First-principles data

Measurements on La4InSbS9 (P41212) find an optical gap of 2.07 eV.
Q: What does LC-ωPBE give for La4InSbS9 [P41212, tetragonal] (single point on the r2SCAN geometry)?
A: The calculated energy gap is 8.03 eV.